DFT results

Au1 P3 Si2 in Cmc2_1, gap: own, wavelength: 1310, thickness: 500; r2SCAN with independent particles and HSEsol's gap, at long wavelengths; index of refraction n(λ → ∞) at the independent-particle level: 3.64; independent-particle birefringence Δn in the long-wavelength limit: 0.129
Be1 Mg1 Se2 in I-42d, gap: HSE06, wavelength: 589, thickness: 500; r2SCAN with independent particles and HSE06's gap, at long wavelengths; index of refraction n(λ → ∞) at the independent-particle level: 2.23; independent-particle birefringence Δn in the long-wavelength limit: 0.009